{"formula": "Sr4Re6O19", "sg": "I23", "xc": "r2SCAN", "volume of the conventional unit cell [Å³]": 784.2, "number of formula units Z": 2}
{"formula": "In2PSb", "sg": "#11", "xc": "PBEsol", "volume of the conventional unit cell [Å³]": 187.7, "number of formula units Z": 2, "volume per atom [Å³]": 23.46}
{"formula": "Zr2AlSi", "sg": "#38", "xc": "r2SCAN", "volume of the conventional unit cell (8 atoms) [Å³]": 150.2, "volume per atom [Å³]": 18.78}
{"formula": "Sm2BiSbO7", "sg": "C2221", "xc": "r2SCAN", "volume of the conventional unit cell (Z = 4) [Å³]": 633.6, "volume per atom [Å³]": 14.40}